Computed values

Calculations on SrCa4Te5 in I4/mmm with r²SCAN and r²SCAN+rVV10 yield a high-frequency dielectric constant of 5.81, an ionic dielectric constant of 5.50, a refr. index of 2.41, a double refraction of 0.000, a reflectance in the transparent region below the gap of 0.171 and an electronic polarizability of 48.6 Å³ per formula unit.
With r²SCAN+U, we obtain for CoNb3(PO4)6 in P1 a site-projected magnetic moment of Co of 3.14 μ_B.
With DFT-HSE06, we obtain for PbZrO4 in I41/a a calculated band gap of 3.03 eV.
Calculations on Ag2InGaSe4 in I-4 with r²SCAN+rVV10 yield a rigidity modulus of 13.4 GPa, an E-modulus of 37.3 GPa, a lateral contraction ratio ν of 0.39, a crystal density of 5.71 g cm⁻³, a bulk modulus −V(∂P/∂V) of 56.0 GPa and an elastic anisotropy index Aᵁ of 0.72.